DFT results

When a (11-20)-oriented rhombohedral ordered Cd0.25Hg0.75Te surface (space group R3m) (4.6 Å film) is calculated with r2SCAN+D3(BJ)-ATM (remark: doubtful: it includes the strain energy of another functional's geometry), the surface formation energy is 0.2 J m-2. We ran r2SCAN with HSE06 band edges on Mn on the Zn site (Mn_{Zn}) in stannite copper zinc germanium sulfide (space group I-42m) (in the growth that favours it most) and found that its energy of formation for net charge -1 with the electron chemical potential at the VBM is 1.92 eV. When PaI4Cl (space group I4/m) is calculated with r2SCAN+rVV10, the Pa 6d orbital occupancy per atom is 2.7, the Pa 5f orbital occupancy per atom is 1.7, the VBM-referenced center of mass of the occupied Pa 5f partial DOS is -1.08 eV, the I 5p orbital occupancy per atom is 5.1, the VBM-referenced center of mass of the occupied I 5p partial DOS is -1.29 eV and the Cl 3p orbital occupancy per atom is 5.2. We ran DFT-r2SCAN on tetragonal Sr2Ni4InAs3 (space group P-4m2) and found that its avg. Bader charge (Sr) is 1.36 e, its avg. Bader charge (Ni) is -0.18 e, its avg. Bader charge (In) is 0.23 e and its avg. Bader charge (As) is -0.74 e. When Hf2AlC MAX phase (on the lattice of Hf2GaC) is calculated with SevenNet-0 (machine-learned potential), the minimum optical phonon frequency ω_min at the Γ point (imaginary modes negative) is 40.18 cm⁻¹. When trigonal ordered Ba0.25Sr0.75Zn2 (space group P3m1) is calculated with DFT-r2SCAN, the N(E_F) is 0.52 per eV per atom. When orthorhombic RuOBr2 (space group Immm) is calculated with r2SCAN+rVV10, the theoretical E_g (direct) is 0.80 eV. We ran r2SCAN+rVV10 on orthorhombic Zr2As5 (space group Cmcm) and found that its real permittivity ε′ at 633 nm is 0.57 and its ε_2 at 633 nm is 18. When orthorhombic RaCeCuS3 (space group Cmcm) is calculated with DFT-HSE06, the theoretical bandgap is 2.3 eV. When monoclinic Cu2HgSiSe3S (space group Cm) is calculated with r2SCAN + spin-orbit coupling (remark: The undoped crystal's own electrons and holes change the coefficient by 10 μV/K or more up to 10¹⁹ per cm³ at 600 K and up to 10²⁰ at 900 K, and the second set's often at heavier doping and lower temperature too. Those values, of which some even have their sign reversed, hang on the gap, and on giving electrons and holes the same relaxation time. r2SCAN usually makes a gap too narrow. HSE06 gives these bands a gap of 1.05 eV), the n_i(300 K) is 5.9e+15 cm^-3, the n_i(600 K) is 6.9e+17 cm^-3 and the n_i(900 K) is 5.2e+18 cm^-3. We ran DFT-r2SCAN on MnP-type platinum monogermanide (-0.75% biaxial strain in the (100) plane) and found that its minimum optical phonon frequency ω_min at the Γ point (imaginary modes negative) is 39.95 cm⁻¹. When cubic ZrCo4Ni (space group F-43m) is calculated with DFT-r2SCAN, the wavelength at the reflectance minimum is 530 nm and the reflectance at the dip minimum is 56 %. When hexagonal cesium auride oxide (space group P6_3/mmc) is calculated with DFT-r2SCAN, the bulk modulus is 11 GPa. When the Al-H pair (Al_{Ga}–H_{i}) in monoclinic IGZO (space group P2/m) (an ordered alloy) is calculated with DFT-HSE06, the complex binding energy for Al_{Ga}^× + H_{i}^• -> (Al_{Ga}–H_{i})^• (positive means attraction) is 0.03 eV. When tetragonal Ti4MoTe4 (space group I4/m) is calculated with r2SCAN+rVV10, the bulk modulus is 49 GPa. We ran r2SCAN+U on NiSb2O6 (space group P42/mnm) and found that its magnetic moment is 0.0 μB/atom. We ran DFT-r2SCAN on orthorhombic CsTaMoO6 (space group Imma) and found that its O 2p orbital occupancy per atom is 4.9 and its VBM-referenced center of mass of the occupied O 2p partial DOS is -2.14 eV. When MgHgSe2 (space group P3m1) is calculated with SOGGA11, the minimum optical phonon frequency ω_min at the Γ point (imaginary modes negative) is 26.85 cm⁻¹. When orthorhombic La2CoO4 is calculated with r2SCAN+U, the energy above the hull (EAH) is 13 meV atom⁻¹ and the density ρ is 6.83 g/cm^3. When rhombohedral ordered Hg0.2Zn0.8S0.4Te0.6 (space group R3m) (-1% biaxial strain in the (0001) plane) is calculated with DFT-r2SCAN, the mean atomic volume is 26 Å^3/atom. When orthorhombic Ti2Cr (space group Cmcm) (+1.2% uniaxial strain along [010]) is calculated with DFT-PBEsol, the minimum optical phonon frequency ω_min at the Γ point (imaginary modes negative) is 116.1 cm⁻¹. We ran r2SCAN shifted to the HSE06 gap on Ag3SbCl2F6 (space group C2/m) and found that its direct optical absorption onset E_onset at 1 μm⁻¹ is 3.77 eV, its theoretical absorption onset relative to the band gap is 0.81 eV, its direct optical absorption onset E_onset at 10 μm⁻¹ is 4.48 eV, its linear absorption coefficient (direct transitions, 589 nm) is 0.00 per μm and its η_max of an ideal 0.5 μm thick solar cell (direct transitions only) is 0.9 %. When silicon oxynitride glass (N/(N+O) = 0.78) is calculated with r2SCAN+rVV10 (remark: a learned potential made the glass), the site-averaged N Born charge is -2.36 e, the site-averaged O Born charge is -2.01 e and the site-averaged Si Born charge is 3.28 e. We ran r2SCAN+rVV10 on monoclinic C8H13Br2NO4 (space group P2_1) and found that its first-order pressure coefficient of the electronic gap is -119 meV/GPa, its theoretical V(dE_g/dV) is 1.38 eV, its theoretical slope of the minimum direct gap vs. ln(V/V_0) is 1.35 eV and its bulk modulus is 11.6 GPa. When monoclinic C16H14CuO6 (space group P2_1/c) is calculated with r2SCAN+rVV10, the magnetic moment is 0.0 μB/atom. When ruthenium-99 Mössbauer spectra of hexagonal LaRu2Zn3 (space group P6/mmm) is calculated with DFT-r2SCAN, the isomeric shift of ruthenium referred to Ru metal is -0.43 mm/s, the Ru quadrupole interaction eQV_zz is -0.42 mm/s, the electric field gradient V_zz at Ru is -5.37 ×10²¹ V/m² and the (V_xx − V_yy)/V_zz at the Ru site is 0.00. We ran HSE06 + spin-orbit coupling on holes in the valence band of orthorhombic BaLaAgSeS2 (space group Cmcm) and found that its S (300 K, doping 1e+18 cm⁻³) is 484 uV/K, its S (300 K, doping 1e+19 cm⁻³) is 293 uV/K, its S (300 K, doping 1e+20 cm⁻³) is 143 uV/K and its S (300 K, doping 1e+21 cm⁻³) is 51 uV/K. We ran spin-polarised G0W0@HSE06 (with r2SCAN+U's spin-orbit coupling added) on monoclinic MgZn4VO6 (space group C2/m) (start: HSE06) and found that its HSE06+G0W0 band gap with spin-orbit coupling is 1.75 eV, its conduction band edge spin splitting (HSE06+G0W0 with SOC) is 0.00 eV and its offset of the lowest unoccupied d level above the conduction band edge from HSE06-based G₀W₀ including spin-orbit coupling is 3.60 eV. We ran DFT-r2SCAN on Li2PbMg3O6 (space group C2/m) and found that its stiffness coefficient c11 is 256 GPa, its stiffness coefficient c12 is 64.7 GPa, its stiffness coefficient c13 is 51.9 GPa, its stiffness coefficient c22 is 264 GPa, its stiffness coefficient c23 is 58.8 GPa and its stiffness coefficient c33 is 297 GPa. When a (1 1 0)-oriented orthorhombic KLiZnP2O7 surface (space group Pmc2_1) (a half layer of K termination above 2 O) is calculated with DFT-r2SCAN, the surface formation energy is 0.5 J m-2. When K3HBr2 (space group P-3m1) is calculated with r2SCAN+rVV10, the theoretical E_g (direct) is 4.43 eV. When orthorhombic InAsSe (space group Pnma) is calculated with r2SCAN+rVV10, the vibrational free energy at 50 K is 24 meV atom⁻¹, the vibrational free energy at 100 K is 18 meV atom⁻¹, the vibrational free energy at 200 K is -7 meV atom⁻¹, the vibrational free energy at 298 K is -43 meV atom⁻¹, the vibrational free energy at 600 K is -198 meV atom⁻¹ and the vibrational free energy at 1000 K is -464 meV atom⁻¹.